Computed values

## In4CuLiAsPS4 [Pmn2_1, no. 31]
PBEsol results
E_mix (ref. LiCuIn4As2S4 and LiCuIn4P2S4, both Pmn21): 1.911 meV atom⁻¹